First-principles data

[r2SCAN] amorphous SiO₂/largely crystalline HfO₂ with a mixed oxide layer of 50% Sr and 50% Y (remark: a learned potential made the glass): threshold shift = -0.611 V, added thickness = 2.542 Å, energy per cation from its crystalline oxide = -0.616 eV
[r2SCAN] amorphous SiO₂/largely crystalline HfO₂ with a mixed oxide layer of 75% Nb and 25% Te (remark: a learned potential made the glass): threshold shift = -0.487 V, added thickness = 3.437 Å, energy per cation from its crystalline oxide = -0.088 eV
[r2SCAN] amorphous SiO2/largely crystalline HfO2 with an oxide layer of 75% Zr and 25% Mg (remark: a learned potential made the glass): threshold shift = -0.092 V, added thickness = 2.312 Å, energy per cation from its crystalline oxide = 0.310 eV
[r2SCAN] amorphous SiO₂–HfO₂ dielectric stack incorporating an interlayer of actinium oxide (remark: a learned potential made the glass): threshold shift = -0.705 V, added thickness = 3.35 Å, energy per cation from its crystalline oxide = -0.646 eV
[r2SCAN] amorphous SiO₂/largely crystalline HfO₂ with a mixed oxide layer of 75% Eu and 25% Rb (remark: a learned potential made the glass): threshold shift = -0.809 V, added thickness = 2.789 Å, energy per cation from its crystalline oxide = -0.622 eV